When Pt5ZnAs (space group P4/mmm) is calculated with time-dependent r2SCAN, the energy loss at the strongest EEL peak by time-dependent density functional theory is 28.8 eV.